Computed values

According to r2SCAN meta-GGA, La3Al2Ge3 (Cmcm) has a number of 5d electrons per lanthanum atom in filled states of 2.2, a barycentre of the filled part of the La 5d band referenced to the Fermi energy of -2.10 eV, a number of 4f electrons per lanthanum atom in filled states of 0.1, a barycentre of the filled part of the La 4f band referenced to the Fermi energy of -1.68 eV, a number of 3p electrons per aluminum atom in filled states of 1.9 and a barycentre of the filled part of the Al 3p band referenced to the Fermi energy of -3.81 eV.

At the r2SCAN meta-GGA level, NbNi2Ru (P4/mmm, tetragonal) shows a number of 4d electrons per niobium atom in filled states of 4.2, a barycentre of the filled part of the Nb 4d band referenced to the Fermi energy of -3.33 eV, a number of 3d electrons per nickel atom in filled states of 8.8, a barycentre of the filled part of the Ni 3d band referenced to the Fermi energy of -2.18 eV, a number of 4d electrons per ruthenium atom in filled states of 7.4 and a barycentre of the filled part of the Ru 4d band referenced to the Fermi energy of -2.83 eV.